{"compound": "Ba2PbTiO6", "space_group": "Fm-3m", "method": "vdW-DF-C09", "conventional cell volume [Å³]": 568.9, "number of atoms in the cell": 40}
{"compound": "ThTe", "space_group": "P6_3/mmc", "method": "r2SCAN+rVV10", "conventional cell volume (4 atoms) [Å³]": 123.2}
{"compound": "Co3InN", "space_group": "Pm-3m", "method": "AM05", "conventional cell volume [Å³]": 54.19, "number of atoms in the cell": 5}
{"compound": "LaAuPb", "space_group": "P63/mmc", "method": "r2SCAN", "conventional cell volume [Å³]": 166.7, "number of formula units Z": 2, "volume per atom [Å³]": 27.78}
{"compound": "Nb2CP MAX phase", "method": "PBEsol", "conventional cell volume (Z = 2) [Å³]": 106.6, "volume per atom [Å³]": 13.33}
{"compound": "Ti2SiGeO8", "space_group": "Immm", "method": "rigid-ion Morse (force field)", "conventional cell volume [Å³]": 231.8, "number of formula units Z": 2}
{"compound": "SrRuSi2", "space_group": "P2_1/m", "method": "r2SCAN", "conventional cell volume (Z = 2) [Å³]": 154.1}
{"compound": "Fe3PtNi4", "space_group": "R-3m", "method": "EAM (force field)", "conventional cell volume (hexagonal axes, 24 atoms) [Å³]": 270.8}
{"compound": "NaRh6GeAs3", "space_group": "P-6m2", "method": "r2SCAN", "conventional cell volume (Z = 1) [Å³]": 167.5}
{"compound": "Ti2CO", "space_group": "R-3m", "method": "r2SCAN", "conventional cell volume (hexagonal axes) [Å³]": 119.9, "number of atoms in the cell": 12}
{"compound": "TiPtCu4", "space_group": "F-43m", "method": "HSE12", "conventional cell volume (Z = 4) [Å³]": 306.9}
{"compound": "LiP", "space_group": "Pna2_1", "method": "r2SCAN", "conventional cell volume [Å³]": 257.0, "number of formula units Z": 8}
{"compound": "Cu2NbVO6", "space_group": "R3", "method": "PET-OMat-S+D3(BJ) (machine-learned potential)", "conventional cell volume (hexagonal axes, Z = 3) [Å³]": 320.9}
{"compound": "chalcopyrite MgSnAs2", "space_group": "I-42d", "method": "PET-OMat-S (machine-learned potential)", "conventional cell volume (16 atoms) [Å³]": 458.0}
{"compound": "La2Co2Al", "space_group": "C2/c", "method": "r2SCAN", "conventional cell volume (Z = 4) [Å³]": 417.0}
{"compound": "Y3Ga5O4", "space_group": "C2", "method": "HSE06", "conventional cell volume (Z = 2) [Å³]": 429.6}